Calculated properties

compound  space group  functional  result
ordered Si0.75Sn0.25  Pm-3m  DFT-PBEsol  volume of the conventional unit cell (4 atoms) 71.04 Å³
Zn3BeTe4  I-42m  DFT (r2SCAN)  unit cell volume 431.5 Å³; number of atoms in the cell 16
TlCu3S2  P-3m1  HSEsol  unit cell volume 137.0 Å³; number of atoms in the cell 6
CeAl2  Fd-3m  RPBE  conventional cell volume (Z = 8) 517.0 Å³
ordered Zr0.25Ti0.75Ir  P4/mmm  DFT (r2SCAN)  unit cell volume (8 atoms) 125.0 Å³
xenotime yttrium phosphate  I4_1/amd  r²SCAN0  cell volume V (24 atoms) 283.2 Å³
ZnHfSiO5  C2/c  DFT-PBEsol  volume of the conventional unit cell 413.7 Å³; number of atoms in the cell 32
Th2Ir6B  Fm-3m  DFT (r2SCAN)  volume of the unit cell (Z = 4) 592.9 Å³; volume per atom 16.47 Å³
Rb2CaSn2Se4  C2/m  DFT (r2SCAN)  conventional cell volume 580.5 Å³; number of formula units Z 2
orthorhombic MnCoSi  Pnma  DFT-PBE  cell volume V 143.1 Å³; number of formula units Z 4; volume per atom 11.92 Å³
CsScSn2S6  C2/m  DFT-PBE  unit cell volume 632.0 Å³; number of formula units Z 2; volume per atom 31.60 Å³
cesium silver bismuth iodide  P4/mmm  PET-OMAD-S (machine-learned potential)  unit cell volume (10 atoms) 437.6 Å³
InZr2Ti  P4/mmm  WC  unit cell volume 82.43 Å³; number of atoms in the cell 4
Ti6IrBi  Pm-3  vdW-DF-cx  volume of the conventional unit cell (8 atoms) 132.2 Å³
NbAu2  I4/mmm  BEEF-vdW  unit cell volume (Z = 2) 108.7 Å³
Mn6WO12  R-3  PBE+U  unit-cell volume (hexagonal axes) 621.3 Å³; number of atoms in the cell 57; volume per atom 10.90 Å³